Simulation summary

InAs–GaAs alloy (47% GaAs) doped with Mg to 10^19.3 cm⁻³, grown at 600 °C, anion share 0.9 and a hydrogen partial pressure of 10^−1 bar, with a post-growth anneal at 400 °C was studied in VASP (PBEsol with hybrid band edges), where its base-10 logarithm of the hole concentration per cm³ equals 18.69, its acceptor ionization energy EA equals 0.0173 eV and its thermodynamic supersaturation equals 0.137 eV. Within VASP (PBEsol with hybrid band edges), CuAlS₂ grown at 680 °C (anion share 1, Cu share 0.95) with Be at a doping level of 10^19.58 cm⁻³ is found to have a base-10 logarithm of the hole concentration per cm³ of 12.63, a log10 of the number of compensating elementary charges per cm³ of 19.28 and a thermodynamic supersaturation of -0.00307 eV. Si, doped with 10^19.1 cm⁻³ B, grown at 1000 °C with 10^−2.5 bar of hydrogen, annealed at 400 °C was studied in VASP (PBEsol with hybrid band edges), where its base-10 logarithm of the hole concentration per cm³ equals 19.10, its log10 of the solid solubility limit in atoms/cm³ equals 19.59 and its thermodynamic supersaturation equals -0.217 eV. Within VASP (PBEsol), GaAs grown at 900 °C (anion share 0.5) with Be at a doping level of 10^16.8 cm⁻³ is found to have a base-10 logarithm of the hole concentration per cm³ of 16.86, an acceptor ionization energy EA of 0.0202 eV, a log10 of the solid solubility limit in atoms/cm³ of 20.77 and a thermodynamic supersaturation of -1.51 eV.